Computed values

Task: estimate the r²SCAN result for V<sub>2</sub>TiC in Cmcm, orthorhombic.
Answer: unit-cell volume 183.9 Å³, number of atoms in the cell 16 and volume per atom 11.49 Å³

Task: estimate the rVV10 result for PdS<sub>2</sub>Br<sub>6</sub> in P-1, triclinic.
Answer: unit-cell volume (Z = 1) 258.5 Å³ and volume per atom 28.73 Å³

Task: estimate the MACE-MPA-0 (machine-learned potential) result for Zn<sub>4</sub>Au<sub>2</sub>GeSi in P-6m2, hexagonal.
Answer: unit-cell volume 138.0 Å³, number of formula units Z 1 and volume per atom 17.25 Å³

Q: What does r²SCAN give for Ca3GaO in Pm-3m?
A: The unit-cell volume (5 atoms) is 108.7 Å³ and the volume per atom is 21.74 Å³.

Task: estimate the PBEsol result for Ga<sub>4</sub>V<sub>2</sub>Zr in I4/mmm, tetragonal.
Answer: unit-cell volume (Z = 2) 209.8 Å³

Q: What does SevenNet-l3i5 (machine-learned potential) give for Cr5Sn in Cmmm?
A: The unit-cell volume (12 atoms) is 157.3 Å³.

Task: estimate the PBEsol result for Al<sub>6</sub>RhIrTa<sub>4</sub> in P-3m1, trigonal.
Answer: unit-cell volume (12 atoms) 181.8 Å³

Task: estimate the r²SCAN result for Hg<sub>2</sub>TeSe in P-4m2, tetragonal.
Answer: unit-cell volume 130.4 Å³ and number of atoms in the cell 4

Q: What does PET-OMat-S (machine-learned potential) give for PtNiAs<sub>4</sub> in P2<sub>1</sub>/c, monoclinic?
A: The unit-cell volume is 208.8 Å³ and the number of formula units Z is 2.

Q: What does PBEsol give for GaScN<sub>2</sub> in R-3m, rhombohedral?
A: The unit-cell volume (hexagonal axes, 12 atoms) is 123.2 Å³.

Task: estimate the r²SCAN+rVV10 result for In<sub>2</sub>BaGe<sub>2</sub> in P-3m1, trigonal.
Answer: unit-cell volume (Z = 1) 140.2 Å³ and volume per atom 28.03 Å³

Q: What does r²SCAN give for GaIrCeH in P4/nmm, tetragonal?
A: The unit-cell volume (Z = 2) is 130.2 Å³.

Task: estimate the SevenNet-0 (machine-learned potential) result for Ga<sub>3</sub>In<sub>3</sub>N<sub>5</sub>As in P3m1, trigonal.
Answer: unit-cell volume 189.6 Å³ and number of atoms in the cell 12

Q: What does r²SCAN give for Ca2NiIr3Sn4 in P-4m2?
A: The unit-cell volume (10 atoms) is 212.3 Å³.

Q: What does PBEsol give for Pb4SSeTe2 in No. 156?
A: The unit-cell volume (8 atoms) is 300.0 Å³.

Task: estimate the r²SCAN+rVV10 result for PbCdSe2 in P-6m2.
Answer: unit-cell volume 276.8 Å³ and number of formula units Z 2

Task: estimate the PET-OMAD-S (machine-learned potential) result for Al<sub>2</sub>Cu<sub>2</sub>Ca in P4/nmm, tetragonal.
Answer: unit-cell volume 174.7 Å³, number of atoms in the cell 10 and volume per atom 17.46 Å³

Task: estimate the r²SCAN result for GaNbTiC in P-6m2, hexagonal.
Answer: unit-cell volume 111.5 Å³ and number of atoms in the cell 8

Q: What does HSE06 give for Cd<sub>3</sub>S<sub>2</sub>Se in P6<sub>3</sub>mc, hexagonal?
A: The unit-cell volume is 320.1 Å³, the number of formula units Z is 2 and the volume per atom is 26.68 Å³.

Task: estimate the PBEsol result for GaInAgMg in Cm, monoclinic.
Answer: unit-cell volume (8 atoms) 164.5 Å³ and volume per atom 20.56 Å³

Q: What does r²SCAN give for cubic magnesium silicide?
A: The unit-cell volume is 253.4 Å³ and the number of atoms in the cell is 12.

Task: estimate the HSEsol result for HeZnTe in F-43m, cubic.
Answer: unit-cell volume (12 atoms) 239.5 Å³ and volume per atom 19.96 Å³

Q: What does r²SCAN give for Au2ZnGa3 in P42/mcm?
A: The unit-cell volume is 224.2 Å³ and the number of atoms in the cell is 12.

Task: estimate the HSE06 result for TiLa<sub>2</sub>SrO<sub>6</sub> in R-3, rhombohedral.
Answer: unit-cell volume (hexagonal axes, 30 atoms) 439.3 Å³

Task: estimate the PBEsol result for Mo<sub>2</sub>HfN in P4/nmm, tetragonal.
Answer: unit-cell volume (8 atoms) 108.0 Å³

Q: What does PBE give for BSbO<sub>4</sub> in P6<sub>4</sub>22, hexagonal?
A: The unit-cell volume (18 atoms) is 268.3 Å³.

Task: estimate the vdW-DF3-opt1 result for Al<sub>2</sub>Pd in Fm-3m, cubic.
Answer: unit-cell volume 207.7 Å³ and number of formula units Z 4

Task: estimate the LDA result for GaZn<sub>2</sub>NaO<sub>4</sub> in I-42m, tetragonal.
Answer: unit-cell volume (Z = 2) 190.5 Å³ and volume per atom 11.91 Å³

Q: What does PBEsol give for Ta4GeSn3 in P-43m?
A: The unit-cell volume (8 atoms) is 228.5 Å³ and the volume per atom is 28.56 Å³.

Q: What does MACE-MPA-0 (machine-learned potential) give for InGe in I-4m2, tetragonal?
A: The unit-cell volume is 93.35 Å³ and the number of formula units Z is 2.

Task: estimate the r²SCAN result for GeTiO<sub>3</sub> in Amm2, orthorhombic.
Answer: unit-cell volume (Z = 2) 121.7 Å³ and volume per atom 12.17 Å³

Task: estimate the MACE-MPA-0+D3(BJ) (machine-learned potential) result for GaAlIn2Sc2N6 in Pm, monoclinic.
Answer: unit-cell volume (Z = 1) 130.7 Å³